Computed values

* Sn5HgSe6 (space group C2/m): r2SCAN meta-GGA ⟨d⟩ from the Hg site to its 6 NNs 3.000 Å